According to DFT (r2SCAN), CO3Ti3 [P21/m, No. 11] has a real part of the dielectric constant at a wavelength of 633 nm of -1.2 and a dielectric loss factor ε″ at 633 nm wavelength of 5.7. According to DFT (r2SCAN), CrFe [P4/nmm] has a real part of the dielectric constant at a wavelength of 633 nm of 3.5 and a dielectric loss factor ε″ at 633 nm wavelength of 30. At the DFT (r2SCAN) level, CaMgAg2 [R-3m] shows a real part of the dielectric constant at a wavelength of 633 nm of -12 and a dielectric loss factor ε″ at 633 nm wavelength of 8.0. At the DFT (r2SCAN) level, MoMn2Co [Fm-3m] shows a real part of the dielectric constant at a wavelength of 633 nm of 4.7 and a dielectric loss factor ε″ at 633 nm wavelength of 33. At the DFT (r2SCAN) level, GePd2Zr [Cmcm, No. 63] shows a real part of the dielectric constant at a wavelength of 633 nm of 4.3 and a dielectric loss factor ε″ at 633 nm wavelength of 23. At the DFT (r2SCAN) level, In6Mg5Sc [Immm, No. 71] shows a real part of the dielectric constant at a wavelength of 633 nm of -18 and a dielectric loss factor ε″ at 633 nm wavelength of 24. At the DFT (r2SCAN) level, Au3Ga4GeSr2 [P-4m2, No. 115] shows a real part of the dielectric constant at a wavelength of 633 nm of -11 and a dielectric loss factor ε″ at 633 nm wavelength of 17. According to DFT (r2SCAN), Au8PdY2 [Immm, No. 71] has a real part of the dielectric constant at a wavelength of 633 nm of -0.20 and a dielectric loss factor ε″ at 633 nm wavelength of 17. At the DFT (r2SCAN) level, Ni8Sc3Sn [R3m, No. 160] shows a real part of the dielectric constant at a wavelength of 633 nm of -4.6 and a dielectric loss factor ε″ at 633 nm wavelength of 20. At the DFT (r2SCAN) level, Ga2Rh5Ti [I4/mmm, No. 139] shows a real part of the dielectric constant at a wavelength of 633 nm of 3.3 and a dielectric loss factor ε″ at 633 nm wavelength of 36. According to DFT (r2SCAN), Ca3Pt8Sb [R3m] has a real part of the dielectric constant at a wavelength of 633 nm of -0.26 and a dielectric loss factor ε″ at 633 nm wavelength of 21. According to DFT (r2SCAN), Al2La2PdPt [Pmc21, No. 26] has a real part of the dielectric constant at a wavelength of 633 nm of -1.4 and a dielectric loss factor ε″ at 633 nm wavelength of 17. At the DFT (r2SCAN) level, TmAlGe [Cmcm] shows a real part of the dielectric constant at a wavelength of 633 nm of 2.5 and a dielectric loss factor ε″ at 633 nm wavelength of 26. According to DFT (r2SCAN), Au3Sn2 [Fdd2, No. 43] has a real part of the dielectric constant at a wavelength of 633 nm of -22 and a dielectric loss factor ε″ at 633 nm wavelength of 25. According to DFT (r2SCAN), ordered In0.5Ga1.5Sn [Cmmm, No. 65] has a real part of the dielectric constant at a wavelength of 633 nm of -45 and a dielectric loss factor ε″ at 633 nm wavelength of 22. According to r2SCAN+rVV10, As3CSe3Y8 [R-3m, No. 166] has a real part of the dielectric constant at a wavelength of 633 nm of 4.1 and a dielectric loss factor ε″ at 633 nm wavelength of 3.3. According to DFT (r2SCAN), Au2In5Sr4 [P2/m, No. 10] has a real part of the dielectric constant at a wavelength of 633 nm of -8.8 and a dielectric loss factor ε″ at 633 nm wavelength of 11. According to DFT (r2SCAN), Ag2La2Si3 [Cmcm, No. 63] has a real part of the dielectric constant at a wavelength of 633 nm of 7.3 and a dielectric loss factor ε″ at 633 nm wavelength of 22. According to DFT (r2SCAN), Pd4Zn3 [R-3, No. 148] has a real part of the dielectric constant at a wavelength of 633 nm of -6.3 and a dielectric loss factor ε″ at 633 nm wavelength of 15. At the DFT (r2SCAN) level, AgPt3 [R-3m, No. 166] shows a real part of the dielectric constant at a wavelength of 633 nm of -16 and a dielectric loss factor ε″ at 633 nm wavelength of 20. According to r2SCAN+rVV10, InPSr3 [C2/m, No. 12] has a real part of the dielectric constant at a wavelength of 633 nm of 4.9 and a dielectric loss factor ε″ at 633 nm wavelength of 13. At the DFT (r2SCAN) level, Ga3Ni4 [R-3, No. 148] shows a real part of the dielectric constant at a wavelength of 633 nm of -4.0 and a dielectric loss factor ε″ at 633 nm wavelength of 11. According to DFT (r2SCAN), Co6MgP4 [P-6m2, No. 187] has a real part of the dielectric constant at a wavelength of 633 nm of 5.7 and a dielectric loss factor ε″ at 633 nm wavelength of 21. According to DFT (r2SCAN), B2Ca3Rh7 [R-3m, No. 166] has a real part of the dielectric constant at a wavelength of 633 nm of -13 and a dielectric loss factor ε″ at 633 nm wavelength of 17.